Q: What does DFT-PBE give for ScTaMo2 (#10)?
A: The volume of the unit cell is 69.98 Å³ and the number of atoms in the cell is 4.

Q: What does PBE+D3 give for AlIn2GaAs4 (#111)?
A: The volume of the unit cell is 207.0 Å³ and the number of formula units Z is 1.

Task: estimate the r²SCANh result for Mg3Cd2S5 (C2).
Answer: volume of the unit cell 472.2 Å³ and number of formula units Z 2

Task: estimate the DFT-r2SCAN result for ScZnGe (P63/mmc).
Answer: volume of the unit cell (12 atoms) 212.2 Å³

Task: estimate the optB88-vdW result for In2Si2O7 (C2/m).
Answer: volume of the unit cell (22 atoms) 273.1 Å³

Q: What does DFT-PBEsol give for post-perovskite CaPtO3?
A: The volume of the unit cell is 226.6 Å³ and the number of atoms in the cell is 20.

Q: What does CHGNet 0.3.0 (machine-learned potential) give for cuprite cuprous oxide?
A: The volume of the unit cell is 78.49 Å³ and the number of formula units Z is 2.

Task: estimate the DFT-r2SCAN result for SrMo4Re2Se8 (#2).
Answer: volume of the unit cell (15 atoms) 324.3 Å³

Q: What does MACE-MPA-0 (machine-learned potential) give for BaNbSbO6 (#149)?
A: The volume of the unit cell is 148.6 Å³ and the number of atoms in the cell is 9.

Task: estimate the r²SCAN+U result for Sc3TiO6 (#2).
Answer: volume of the unit cell 234.0 Å³ and number of atoms in the cell 20

Task: estimate the DFT-PBE result for SrAl2Si2 (P-3m1).
Answer: volume of the unit cell 114.2 Å³ and number of formula units Z 1

Task: estimate the PET-OMat-S (machine-learned potential) result for WMoSi4 (C2/m).
Answer: volume of the unit cell 163.5 Å³ and number of formula units Z 2

Task: estimate the DFT (LDA) result for Nb3Al5 (P4/mmm).
Answer: volume of the unit cell 125.6 Å³ and number of atoms in the cell 8

Q: What does DFT-PBE give for LuScP2 (#123)?
A: The volume of the unit cell (Z = 1) is 79.62 Å³ and the volume per atom is 19.90 Å³.

Task: estimate the DFT-r2SCAN result for Ba2Sn3 (Cmce).
Answer: volume of the unit cell (Z = 4) 711.2 Å³

Q: What does DFT-r2SCAN give for ordered Zr0.5Ti0.5Ta0.5Nb0.5 (#216)?
A: The volume of the unit cell (16 atoms) is 305.8 Å³ and the volume per atom is 19.11 Å³.

Q: What does DFT-HSE06 give for Sr3AsFBr2 (P4/mmm)?
A: The volume of the unit cell is 228.8 Å³, the number of formula units Z is 1 and the volume per atom is 32.68 Å³.

Task: estimate the DFT-r2SCAN result for Li6MgSiH4 (I4/mmm).
Answer: volume of the unit cell (Z = 2) 261.6 Å³

Task: estimate the MACE-MPA-0 (machine-learned potential) result for La2CoIr3B4C2 (#21).
Answer: volume of the unit cell (Z = 2) 306.9 Å³ and volume per atom 12.79 Å³

Q: What does DFT-PBE give for antifluorite potassium telluride?
A: The volume of the unit cell is 552.6 Å³ and the number of formula units Z is 4.

Task: estimate the r²SCAN+rVV10 result for Tl8Si3Te3Se7 (#2).
Answer: volume of the unit cell (42 atoms) 1310 Å³

Q: What does DFT-r2SCAN give for TiCoRhPt (#47)?
A: The volume of the unit cell is 55.04 Å³, the number of formula units Z is 1 and the volume per atom is 13.76 Å³.

Q: What does DFT-r2SCAN give for Sc2Mg4N (#164)?
A: The volume of the unit cell (7 atoms) is 139.0 Å³ and the volume per atom is 19.86 Å³.

Q: What does SevenNet-l3i5 (machine-learned potential) give for bismuth nickelate (#161) (remark: doubtful: it relaxed to a cell whose proportions differ from the given one's by over 8%)?
A: The volume of the unit cell (hexagonal axes) is 383.8 Å³ and the number of atoms in the cell is 30.